Computed values

With r2SCAN+rVV10 and r2SCAN, we obtain for KZnAs (P63/mmc) an electron–LO-phonon coupling constant αe of 0.322, an electron polaron binding energy Ep of 7.4 meV, an electron polaron mass of 0.094 m_0, a Frohlich coupling strength for holes of 0.644 and a hole polaron binding energy of 15 meV.
Calculations on HfZr2C2 (C2/c) with DFT (r2SCAN) yield a ratio of the second-largest to the largest principal plasma energy of 0.95, a solar absorptance αs (flat surface) of 52 %, a light transmittance τv of a layer of thickness 10 nm under daylight illumination of 33 %, a quasi-static Q_LSPR (−ε1/ε2) at 633 nm of 0.00, a reflectance (633 nm) of 47 % and a ΔR between polarizations at 633 nm of 15 points.
With r2SCAN+U, we obtain for TiO (Cm) an average Ti Bader charge of 1.45 e and an average O Bader charge of -1.45 e.
With r2SCAN and r2SCAN+rVV10, we obtain for Au₃InTiTe₄ (P4̄3m) a maximum Pockels coefficient r_max of 1.08 pm/V, a largest product of the cubed refractive index and the Pockels coefficient of 48.9 pm/V, a largest electro-optic n³r normalised to the permittivity along the field of 3.17 pm/V and a refraction index of 3.569.
Calculations on the Mg–Al complex (Mg_In–Al_In) in bixbyite indium sesquioxide (Ia3̄) with hybrid DFT (HSE06) (remark: the host may rearrange around Al_In–Mg_In(+2)) yield a magnetic moment (q = +2) of 3 μB.
Calculations on the InAs₁₋ₓSbₓ (x = 0.0625)/gallium antimonide heterojunction on InAs₀.₈₁₂₅Sb₀.₁₈₇₅(001) with HSE06 + SOC yield a conduction band step from InAs₀.₉₃₇₅Sb₀.₀₆₂₅ to GaSb of 0.814 eV, a valence band step from GaSb to InAs₀.₉₃₇₅Sb₀.₀₆₂₅ of -0.483 eV, a theoretical band gap Eg of InAs₀.₉₃₇₅Sb₀.₀₆₂₅ of 0.132 eV and a theoretical band gap Eg of GaSb of 0.463 eV.
With DFT (r2SCAN), we obtain for Fe₄₈Co₂₀B₁₈W₁₄ glass (remark: a learned potential made the glass) a density (d) of 9.953 g/cm³, a mean coordination number ⟨r⟩ of 12.187, a mean bond length of 2.507 Å and a formation energy relative to the pure elements of 0.109 eV atom⁻¹.
Calculations on BaPbCa2SbBiS (I4mm) with DFT (LDA) yield a formation energy from the elements of -1.1 eV atom⁻¹.
Calculations on Mo₃CrN₄ (R3̄m) with WC (remark: doubtful: it includes the strain energy of another functional's geometry) yield a formation energy from the elements of -0.6 eV atom⁻¹.
With r2SCAN+U shifted to the HSE06 gap, we obtain for ferrous sulfite (R3̄) a refractive index n (λ → ∞) of 1.84, an ε∞ of 3.39, a refractive index n (λ = 589 nm) of 1.87, a long-wavelength refractive-index anisotropy of 0.002, a birefringence Δn at 589 nm of 0.001 and an Abbe's number of 36.
With DFT (r2SCAN), we obtain for Zr₂Zn (I4/mmm) (remark: metallic, and in good metals electrons carry most of the heat) an electronic thermal conductivity from the Wiedemann–Franz law at room temperature of 14 W m-1 K-1, a Pugh ratio (K/G) of 2.34, a longitudinal sound velocity vL of 4.92 km s⁻¹, a speed of sound (transverse waves) of 2.57 km s⁻¹, an average speed of sound of 2.87 km s⁻¹, a Debye temp. of 313 K and a minimal lattice thermal conductivity (k_min) of 0.75 W m-1 K-1.
Calculations on Sr₂Ir₃PdSi₄ (P4̄m2) with DFT (r2SCAN) yield a volume per atom of 18 Å³/atom.
Calculations on Sr2CaAu4Sn3 (P-4m2) with DFT (r2SCAN) yield a CIELAB lightness L* of 78, a color coordinate a* of 0.00, a b* of 0.00 and a CIELAB chroma C* of 1.
Calculations on TaAl15C8 (P3m1) with r2SCANh yield a volume per atom of 13 Å³/atom.
Calculations on YNiGa5 (P4/mmm) with DFT (r2SCAN) yield a ⟨ε2^inter⟩ (800–2500 nm) of 30.
Calculations on zirconium dodecaboride (110) on Ga₇Te₁₀(011̄2) with r2SCAN+rVV10 (remark: this method failed a lab check: work of separation) yield a W_sep of 1.44 J/m2.